Task: estimate the r²SCAN+rVV10 result for a trigonal La2O3(0001)/Nb(111) junction (remark: this method missed its lab check).
Answer: film's static dielectric constant along the surface normal 25.1

Q: What does r²SCAN+rVV10 give for a ScAlN2(110)/Mo(110) junction (remark: this method missed its lab check)?
A: The film's static dielectric constant along the surface normal is 10.3.